Computed values

At the r²SCAN+rVV10 level, monoclinic ordered MnTe0.5Se1.5 [Pm] shows an elastic stiffness C11 of 95.9 GPa, an elastic stiffness C12 of 29.1 GPa, an elastic stiffness C13 of 24.2 GPa, an elastic stiffness C22 of 87.7 GPa, an elastic stiffness C23 of 27.3 GPa and an elastic stiffness C33 of 35.6 GPa.

According to r²SCAN+rVV10, monoclinic AgIrTe4 [P2/m] has a number of electrons in occupied 4d states per Ag atom of 9.7, a band center ε_4d − E_F of occupied Ag states of -5.15 eV, a number of electrons in occupied 5d states per Ir atom of 8.1, a band center ε_5d − E_F of occupied Ir states of -3.09 eV, a number of electrons in occupied 5s states per Te atom of 1.9 and a band center ε_5s − E_F of occupied Te states of -11.68 eV.

According to PBEsol, the tetragonal Co4Pt5Zn(110) surface [P4/mmm] (7.6 Å slab) has a magnetic moment per atom of 0.94 μ_B/atom.

According to r²SCAN + SOC, Ti2V2O7 [P1] has a μ₀M_spin of 0.35 T.

According to r²SCAN+rVV10, P63/mmc NbSe2(0001) on Pbcn CaNb2O6(100) has a shortest distance across the interface of 3.00 Å and an interface dipole barrier of 1.90 eV.

According to r2SCAN, rhombohedral Li4Sc3AlSe8 [R-3m] has an energy above the convex hull of 41 meV per atom, a cohesive energy (E_coh) of 4.29 eV per atom and a crystal density of 4.22 g/cm³.

According to r²SCAN+U, perovskite TlCrO3 has an average chromium spin moment with its induced spin polarisation included of 3 Bohr magnetons.

According to r2SCAN, the tetragonal Mn2CoAl(110) surface [P4mm] (4.0 Å slab) has an electron work function of 4.40 eV.

At the r2SCAN level, monoclinic BaBiO(AsO4) [C2/m] shows an energy above the convex hull of 30 meV per atom, a cohesive energy (E_coh) of 4.65 eV per atom, a crystal density of 6.54 g/cm³ and a SOC-corrected formation energy of -1.918 eV per atom.

According to r²SCAN+rVV10 with HSE06 band edges, cubic NiO(100) covered by cubic Si(100) has a valence band discontinuity ΔE_v (positive if higher in the film) of 2.15 eV and a conduction band discontinuity ΔE_c (positive if higher in the film) of -1.36 eV.

According to r2SCAN, tetragonal KV2S2O [P4/mmm] has a crystal density of 3.378 g/cm³, a mean nearest-neighbour (NN) spacing of 2.391 Å, a unit-cell edge length a of 3.934 Å, a unit-cell parameter c of 7.021 Å and an average distance from the K site to its 22 nearest neighbors of 3.725 Å.

At the r²SCAN+rVV10 level, triclinic C30H28Cu2N6O12 [P-1] shows a magnetic moment per atom of 0.00 μ_B/atom.

At the HSE06 level, a beryllium interstitial (Be(i)) in rhombohedral beryllium sulphide [R3m] (remark: further charges may be stable) shows a trap level E_t − E_v (+/2+) of 3.18 eV, a trap depth E_c − E_t (+/2+) of 0.92 eV, a trap level E_t − E_v (0/+) of 3.31 eV and a trap depth E_c − E_t (0/+) of 0.79 eV.

According to r²SCAN+rVV10 with HSE06 band edges, Cu2WS4 on GaSe (remark: this method failed a lab check: barrier for holes) has a valence band discontinuity ΔE_v (positive if higher in the bottom layer) of 0.004 eV.

At the r2SCAN level, monoclinic Ni3Rh2Pt4 [C2/m] shows an ω_p of 4.37 eV, a square root of the mean-square Fermi velocity of 3.17 ×10⁵ m/s, a ρλ of 9.51 ×10⁻¹⁶ Ω m², a minimum plasma frequency of 3.86 eV, a maximum plasma energy ħω_p of 4.78 eV and an electrical resistivity times electron mean free path (ρ·λ) for transport along the best axis of 8.04 ×10⁻¹⁶ Ω m².

At the r2SCAN level, tetragonal silver antimony selenide [I4_1/amd] shows an interband ε_2 averaged over 800–2500 nm of 41.

According to HSE06, triclinic K6Fe3Br14 [P1] has a largest magnitude of the magnetisation integrated over one Fe-centred atomic sphere of 4.09 Bohr magnetons and a largest magnitude of the magnetisation integrated over one Br-centred atomic sphere of 0.14 Bohr magnetons.

At the r2SCAN level, cubic ZrPtAgIn [F-43m] shows a volume per atom of 18.5 Å³ per atom.

According to PBEsol, triclinic CaB2SiS6 [P1] has a static dielectric constant of 13.4.

According to PBEsol, Gd3RbK2S6 [C2/m] has a lowest optical-branch frequency at the BZ center (negative for an imaginary mode) of 78.78 1/cm.

At the r²SCAN + SOC level, orthorhombic CaYCuSe3 [Cmcm] shows a split-off energy Δ_so of 0.20 eV, a hole-band spin splitting of 0.00 meV, a k-linear spin-splitting coefficient of the valence band of 0.00 eV Å, a conduction-band spin splitting of 0.00 meV and a linear spin-splitting coefficient of the conduction band of 0.00 eV Å.

At the r²SCAN+rVV10 level, C4H16N10O6S [P-1] shows a hole effective mass at 4° from the b axis of 1.9 m_e and a valence-band hole effective mass at an angle of 10° to the reciprocal axis a* of 4.3 m_e.

According to HSE06+D3(BJ), a neutral fluorine interstitial defect (F(i)) in monoclinic ordered BiSbSe0.5Te2.5 [C2/m] (periodic cell with 30 atoms) has a calculated largest eigenvalue gap in the neighborhood of the Fermi level of 0.472 eV and a calculated highest occupied to lowest unoccupied eigenvalue gap of 0.000 eV.

According to r2SCAN, rhombohedral PuNbO6 [R-3] has an energy above the convex hull of 168 meV per atom, a cohesive energy (E_coh) of 5.78 eV per atom, a crystal density of 6.26 g/cm³ and a SOC-corrected formation energy of -2.526 eV per atom.